With HSE12s, we obtain for RhCoNi2Ag2 in P1 (remark: another spin order may be lower) a magnetic moment of 5.16 μB per formula unit.